Computed values

LaUO<sub>4</sub> (space group I4<sub>1</sub>/amd) by DFT (r2SCAN) -> density 8.83 g/cm³, energy above competing phases 70 meV/atom, cohesive energy 7.14 eV/atom
Hf<sub>2</sub>NbCN<sub>2</sub> (space group P-3m1) by DFT (PBEsol) -> resistivity times mean free path, ρλ (in the basal plane) 8.009 10⁻¹⁶ Ω m², resistivity times mean free path, ρλ (along c) 13.18 10⁻¹⁶ Ω m², Poisson's ratio (Hill average) 0.234, longitudinal speed of sound in a polycrystal 6.698 km/s, transverse speed of sound in a polycrystal 3.949 km/s, elastic Debye temperature 579.4 K
SnO (space group Cmce) by r2SCAN+rVV10 -> density 6.33 g/cm³, energy above competing phases 191 meV/atom, cohesive energy 4.43 eV/atom [measured: SnO (P4/nmm): cohesive energy = 837.1 kJ/mol (standard enthalpy of atomisation at 298 K); SnO (tetragonal, P4/nmm): density = 6.45 g/cm³ (298 K)]
PbCO<sub>3</sub> (space group P2<sub>1</sub>2<sub>1</sub>2<sub>1</sub>) by DFT (r2SCAN) -> formation energy -1.45 eV/atom [measured: PbCO3 (cerussite, Pnma): formation enthalpy = -699.2 kJ/mol (298.15 K)]
LiNbO<sub>3</sub> (space group P6<sub>3</sub>) by DFT (PBEsol) -> shear modulus (Hill average) 90.56 GPa, Young's modulus (Hill average) 224.0 GPa, elastic constant C11 262.4 GPa, elastic constant C12 97.91 GPa, elastic constant C13 73.69 GPa [measured: LiNbO3 (R3c): Young's modulus = 170 GPa; LiNbO3 (trigonal, R3c): shear modulus = 66.86 GPa (single crystal, 298 K, Hill average of single-crystal constants, adiabatic, ultrasonic pulse)]
Pb<sub>2</sub>TiTcO<sub>6</sub> (space group Fm-3m) by r2SCAN+rVV10 -> volume 12.3 Å³/atom
GaAlO<sub>3</sub> (space group R32), neutral Ga<sub>Al</sub> defect, 40-site supercell, all Δμ = 0 relative to the elemental phases by DFT (r2SCAN) -> formation energy 3.11 eV
Ac4Te5Se (space group P21/m) by r2SCAN+rVV10 -> density 7.36 g/cm³, energy above competing phases 25 meV/atom, cohesive energy 5.03 eV/atom
Mn<sub>2</sub>SiO<sub>4</sub> (space group I-42m) by DFT (r2SCAN) -> magnetic moment 0.00 μB/atom
La<sub>2</sub>C<sub>2</sub>IBr (space group Cm), two-dimensional crystal, 1L nanosheet by PBE+D3(BJ) -> cleavage energy 0.25 J/m2
Li4BaTe3 (space group P4/mmm) by HSEsol -> formation energy -1.37 eV/atom
Na<sub>3</sub>Ga<sub>2</sub>Sn<sub>2</sub>Bi (space group Cmcm) by r2SCAN+rVV10 -> density 5.23 g/cm³, cohesive energy 2.64 eV/atom, states at Fermi level 0.131 per eV per atom